Compound & Space group & Method & Result \\
\hline
Mg2Pt3O8 & P6_3mc & r2SCAN, harmonic & r2SCAN ratio of the top to the bottom of the first phonon gap (1 if gapless) 1.18; r2SCAN zero-point vibrational energy 75.4 meV atom⁻¹; r2SCAN vibrational entropy at 298 K 213 J/(mol K) \\
BaCaPtSi3 & Fmmm & r²SCAN & E_above_hull 62 meV atom⁻¹; cohesion energy 4.71 eV per atom; D(E_F) 0.44 per eV per atom; bare Sommerfeld coefficient 6.24 mJ/(mol K²); mass per unit volume 5.41 g/cm3; E_form (SOC) -0.739 eV per atom \\
Pd7Cd & Fm-3m & PBEsol+DMFT & Sommerfeld coefficient γ 29.104 mJ/(mol K²) \\
CaIr2Ga5 & Immm & r²SCAN & E_above_hull 80 meV atom⁻¹; cohesion energy 4.35 eV per atom; D(E_F) 0.35 per eV per atom; bare Sommerfeld coefficient 6.64 mJ/(mol K²); mass per unit volume 8.96 g/cm3; E_form (SOC) -0.522 eV per atom \\